{"compound": "BiAu2Ag", "space_group": "No. 123", "method": "DFT-r2SCAN", "average atomic basin volume of silver from Bader analysis [Å3]": 16.9, "average atomic basin volume of gold from Bader analysis [Å3]": 21.6, "average atomic basin volume of bismuth from Bader analysis [Å3]": 22.2}
{"compound": "cubic perovskite CsCdF3", "space_group": "Pm-3m", "method": "r2SCAN+rVV10", "photon energy at which the absorption coefficient reaches 10 μm⁻¹ [eV]": 6.269, "reflectivity at 589 nm [%]": 5.345, "real part of the complex refractive index at 589 nm": 1.601, "optical extinction coefficient at a wavelength of 589 nm": 0.000, "real part of the complex refractive index at 193 nm": 1.861, "optical extinction coefficient at a wavelength of 193 nm": 0.174}
{"compound": "YSc3O6", "space_group": "Ia-3", "method": "DFT-r2SCAN", "ion-clamped dielectric constant": 4.15, "ionic dielectric constant ε_ion": 12.9, "refractive index": 2.04, "birefringence magnitude": 0.000, "below-bandgap Fresnel reflectance": 0.117, "electronic polarisability [Å³ per formula unit]": 15.4}
{"compound": "SnPd6Ta", "space_group": "No. 123", "method": "DFT-r2SCAN", "Drude plasma energy ħΩ_p [eV]": 3.05, "rms band velocity at the Fermi level [×10⁵ m/s]": 3.59, "interconnect figure of merit ρλ [×10⁻¹⁶ Ω m²]": 21.1, "minimum unscreened plasma frequency [eV]": 3.04, "maximum plasma frequency [eV]": 3.08, "best-axis ρλ [×10⁻¹⁶ Ω m²]": 20.4}